r2SCAN, harmonic run on Na2CdSiO4 in Pc finished: DFT-r2SCAN zero point energy = 68.9 meV atom⁻¹, S_vib(298 K, r2SCAN) = 171.2 J/(mol K)